## HfSiC2 in P63mc, #186
GGA-PBEsol results
conventional cell volume (Z = 2): 103.6 Å³

## Sc3Ag2 in P-3m1, #164
mBEEF results
conventional cell volume (Z = 1): 113.6 Å³

## LiFeO2 in I-42d, #122
r²SCAN results
conventional cell volume: 173.6 Å³
number of atoms in the cell: 16

## BaAg2SnTeS3 in P1, #1
r2SCAN+rVV10 results
conventional cell volume: 214.2 Å³
number of atoms in the cell: 8
volume per atom: 26.77 Å³

## In6NP4As in P3m1
TM results
conventional cell volume: 288.9 Å³
number of atoms in the cell: 12

## FeB-type YPt
r²SCAN results
conventional cell volume: 176.4 Å³
number of formula units Z: 4

## Ba2Ag2ZnO2Se2 in I4/mmm, #139
LDA+U results
conventional cell volume: 331.0 Å³
number of atoms in the cell: 18

## WTiC in P-3m1
GGA-PBEsol results
conventional cell volume (Z = 2): 74.27 Å³
volume per atom: 12.38 Å³

## Na2ZrO3 in C2/m, #12
r²SCAN results
conventional cell volume: 297.8 Å³
number of atoms in the cell: 24

## C6H4HgN4S2 in C2/c, #15
r2SCAN+rVV10 results
conventional cell volume (68 atoms): 900.3 Å³

## Ir2NiCuAl8 in C222, #21
GGA-PBE results
conventional cell volume: 366.7 Å³
number of atoms in the cell: 24

## SrAg2AlGe in C2
GGA-PBEsol results
conventional cell volume (Z = 2): 210.6 Å³

## CeIrAl4Si2 in P4/mmm, #123
GGA-PBEsol results
conventional cell volume (Z = 1): 140.3 Å³

## Co2Ni5Pt2 in C2/m, #12
r²SCAN results
conventional cell volume: 212.9 Å³
number of atoms in the cell: 18

## SrMg4Ag2 in P42/mnm
r2SCAN+rVV10 results
conventional cell volume (14 atoms): 329.3 Å³

## YbRh3B2 in P6/mmm, #191
GGA-PBEsol results
conventional cell volume: 75.25 Å³
number of formula units Z: 1
volume per atom: 12.54 Å³

## Ca2AgPuO6 in C2/m, #12
r2SCAN+U results
conventional cell volume (Z = 2): 290.0 Å³
volume per atom: 14.50 Å³

## CoFe3V2O10 in P1, #1
r2SCAN+U results
conventional cell volume: 165.0 Å³
number of formula units Z: 1

## Ta2CrRh9 in P-3m1, #164
BEEF-vdW results
conventional cell volume: 175.5 Å³
number of formula units Z: 1

## ordered Ba0.25Ca0.75Te in Cmmm, #65
MACE-MPA-0 (machine-learned potential) results
conventional cell volume: 573.3 Å³
number of atoms in the cell: 16
volume per atom: 35.83 Å³

## InZnGaAl2 in I4mm, #107
r²SCAN results
conventional cell volume (10 atoms): 190.4 Å³

## K6TiTe4 in Pmn21
r²SCAN results
conventional cell volume (Z = 2): 899.8 Å³
volume per atom: 40.90 Å³

## CdIn2SiO6 in P-6m2, #187
r2SCAN+rVV10 results
conventional cell volume: 125.1 Å³
number of atoms in the cell: 10

## Ti3NbCN3 in Amm2, #38
GGA-PBEsol results
conventional cell volume (16 atoms): 156.1 Å³
volume per atom: 9.758 Å³